{"formula": "cubic Ca2Si", "sg": "Fm-3m, No. 225", "xc": "DFT (PBE)", "cell volume V (12 atoms) [Å³]": 369.2, "volume per atom [Å³]": 30.77}
{"formula": "ZrVSi2", "sg": "Pmmm", "xc": "DFT (PBEsol)", "cell volume V (Z = 1) [Å³]": 60.37, "volume per atom [Å³]": 15.09}
{"formula": "rhombohedral BaCO3", "sg": "R3m, No. 160", "xc": "PET-MAD-S 1.6 (machine-learned potential)", "cell volume V (hexagonal axes) [Å³]": 221.8, "number of formula units Z": 3, "volume per atom [Å³]": 14.79}
{"formula": "Rh5Ni4", "sg": "C2/m", "xc": "PET-OMat-S (machine-learned potential)", "cell volume V (18 atoms) [Å³]": 228.7}
{"formula": "c-In2O3", "xc": "AM05", "cell volume V [Å³]": 1051, "number of formula units Z": 16}
{"formula": "TmNi2B2", "sg": "C2/c", "xc": "DFT (PBE)", "cell volume V (20 atoms) [Å³]": 238.2}
{"formula": "trigonal Ti2CBr2", "sg": "P-3m1, No. 164", "xc": "r²SCAN+D4", "cell volume V (5 atoms) [Å³]": 86.65}
{"formula": "monoclinic TiPt3S3Te4Se", "sg": "Cm, No. 8", "xc": "rev-vdW-DF2", "cell volume V [Å³]": 546.2, "number of formula units Z": 2}
{"formula": "cubic Mg3Bi2", "sg": "Ia-3, No. 206", "xc": "r2SCAN meta-GGA", "cell volume V (80 atoms) [Å³]": 2514, "volume per atom [Å³]": 31.42}
{"formula": "Na2Ag2Br5", "sg": "Ima2", "xc": "r²SCAN+rVV10", "cell volume V (36 atoms) [Å³]": 1009}
{"formula": "chalcopyrite ZnSnP2", "sg": "I-42d, No. 122", "xc": "r2SCAN meta-GGA", "cell volume V (16 atoms) [Å³]": 361.6}
{"formula": "InBN2", "sg": "P3m1", "xc": "PET-OMAD-S (machine-learned potential)", "cell volume V [Å³]": 41.91, "number of atoms in the cell": 4}
{"formula": "vacancy-ordered double perovskite Cs2PbCl6", "sg": "Fm-3m", "xc": "PW91", "cell volume V (Z = 4) [Å³]": 1258}
{"formula": "MoSeTe", "sg": "P-3m1", "xc": "rev-vdW-DF2", "cell volume V [Å³]": 137.4, "number of atoms in the cell": 6, "volume per atom [Å³]": 22.89}
{"formula": "BaSeO4", "sg": "Pnma", "xc": "r2SCAN meta-GGA", "cell volume V [Å³]": 380.2, "number of atoms in the cell": 24}
{"formula": "CaZrNi2Sb2", "sg": "R3m", "xc": "SevenNet-0 (machine-learned potential)", "cell volume V (hexagonal axes, Z = 3) [Å³]": 376.8, "volume per atom [Å³]": 20.93}
{"formula": "CrMn2Al5", "sg": "I4/mmm", "xc": "DFT (PBEsol)", "cell volume V [Å³]": 216.0, "number of formula units Z": 2, "volume per atom [Å³]": 13.50}
{"formula": "monoclinic Sn2P2Se6", "sg": "P21/c, No. 14", "xc": "OFR2", "cell volume V (20 atoms) [Å³]": 506.2, "volume per atom [Å³]": 25.31}
{"formula": "monoclinic CsRb2Au3SbAs", "sg": "Cm, No. 8", "xc": "AM05", "cell volume V (Z = 2) [Å³]": 523.6}
{"formula": "monoclinic Ga2Si5N8", "sg": "Pm, No. 6", "xc": "r2SCAN meta-GGA", "cell volume V (Z = 1) [Å³]": 156.4}
{"formula": "monoclinic Ca2ScIr7P3", "sg": "Cm, No. 8", "xc": "r2SCAN meta-GGA", "cell volume V [Å³]": 418.1, "number of formula units Z": 2}
{"formula": "tetragonal LuScSb", "sg": "P4/nmm, No. 129", "xc": "r²SCAN+rVV10", "cell volume V [Å³]": 145.5, "number of atoms in the cell": 6}
{"formula": "cubic ordered Hf0.5Zr0.5Mo2", "sg": "F-43m, No. 216", "xc": "r²SCAN-L", "cell volume V [Å³]": 437.2, "number of atoms in the cell": 24, "volume per atom [Å³]": 18.22}
{"formula": "tetragonal V4NbGe4", "sg": "I4/m, No. 87", "xc": "r²SCAN+SOC", "cell volume V (18 atoms) [Å³]": 275.1}
{"formula": "monoclinic SrAsH", "sg": "P21/m, No. 11", "xc": "rSCAN", "cell volume V [Å³]": 134.3, "number of atoms in the cell": 6, "volume per atom [Å³]": 22.38}
{"formula": "monoclinic Mn4In4Se5S5", "sg": "Cm, No. 8", "xc": "r²SCAN+rVV10", "cell volume V [Å³]": 850.0, "number of formula units Z": 2}
{"formula": "tetragonal InAuO", "sg": "P4/mmm, No. 123", "xc": "WC", "cell volume V [Å³]": 51.97, "number of atoms in the cell": 3, "volume per atom [Å³]": 17.32}
{"formula": "hexagonal ordered Zr0.5Ti0.5Al3", "sg": "P-6m2, No. 187", "xc": "HSE06 hybrid DFT", "cell volume V [Å³]": 131.8, "number of atoms in the cell": 8}
{"formula": "monoclinic ordered Ba2.5Sr2.5In", "sg": "C2/m, No. 12", "xc": "r2SCAN meta-GGA", "cell volume V [Å³]": 1227, "number of atoms in the cell": 24}
{"formula": "trigonal GeSi10C", "sg": "P3m1, No. 156", "xc": "DFT-LDA", "cell volume V [Å³]": 217.4, "number of formula units Z": 1}
{"formula": "cubic NaBaNb2O6", "sg": "Fm-3m, No. 225", "xc": "r2SCAN meta-GGA", "cell volume V (40 atoms) [Å³]": 523.2, "volume per atom [Å³]": 13.08}
{"formula": "D022 TiAl3", "xc": "DFT (PBEsol)", "cell volume V [Å³]": 124.6, "number of formula units Z": 2, "volume per atom [Å³]": 15.57}